DFT results

With RPA+ on HSE06's orbitals, we obtain for tungsten interstitial migration in GeO$_2$ (germania) (α-quartz, q = +2) (remark: r2SCAN's barrier changed by +0.51 eV from the smaller supercell to the larger, so it may not be converged in the cell's size; In r2SCAN a form with the displaced host atom further from the guest, or the host further rearranged, lies up to 0.1 eV below the lowest compact form; this method missed its lab check) a migration barrier along [0 0 1] of 1.55 eV.